Computed values

LaTi2Ge4 [I4/mmm] was studied in PET-OMat-S (machine-learned potential), where its c11 equals 104.8 GPa, its c12 equals 117.5 GPa, its c13 equals 52.55 GPa, its c33 equals 178.6 GPa and its c44 equals 30.04 GPa.
Within vdW-DF-cx, Mg₇Si₄O₁₆H₂ [C2, #5] (remark: in the model cell's axes, which needn't be the real crystal's) is found to have a c11 of 247 GPa, a c12 of 63.2 GPa, a c13 of 84.9 GPa, a c33 of 269 GPa, a c44 of 86.1 GPa and a c66 of 80.4 GPa.
Within PET-OMat-S (machine-learned potential), In₃Ni₃Pd₂ [P-62m, #189] (remark: doubtful: the cell is unstable against strain in DFT) is found to have a c11 of 104.3 GPa, a c12 of 156.2 GPa, a c13 of 97.06 GPa, a c33 of 122.2 GPa and a c44 of 45.27 GPa.
PdFe [Pm-3m, #221] was studied in MEAM (force field) (remark: not the ground state), where its c11 equals -309.7 GPa, its c12 equals 359.6 GPa and its c44 equals 92.99 GPa.